With r2SCAN+rVV10, we obtain for Pt₂Se₃ (R-3m, rhombohedral) a vibrational free energy at 50 K of 29 meV atom⁻¹, a vibrational free energy at 100 K of 25 meV atom⁻¹, a vibrational free energy at 200 K of 5 meV atom⁻¹, a vibrational free energy at 298 K of -26 meV atom⁻¹, a vibrational free energy at 600 K of -164 meV atom⁻¹ and a vibrational free energy at 1000 K of -406 meV atom⁻¹.